First-principles data

vdW-DF-cx gives Li2AuBr (No. 225) a volume of the unit cell (16 atoms) of 300.7 Å³.